Calculated properties

| formula | symmetry | theory | occupation n_3d per V atom | normalized first moment of the occupied V 3d projected density of states about EF [eV] | occupation n_5d per Pt atom | normalized first moment of the occupied Pt 5d projected density of states about EF [eV] | occupation n_3p per Al atom | normalized first moment of the occupied Al 3p projected density of states about EF [eV] |
|---|---|---|---|---|---|---|---|---|
| VPt9Al2 | P4/mmm, tetragonal | r²SCAN | 3.7 | -2.37 | 8.9 | -3.76 | 2.1 | -5.12 |